compound  system  theory  remark  defect formation energy of the 0 charge state for EF at the valence band edge [eV]  defect formation energy of the -1 charge state for EF at the valence band edge [eV]  defect formation energy of the -2 charge state for EF at the valence band edge [eV]
indium monoarsenide  boron atom occupying an arsenic lattice site (B_As), Δμ at the growth limit of lowest defect ΔHf  r2SCAN+rVV10 with HSE06 band edges  further charges may be stable  3.02  3.13  3.42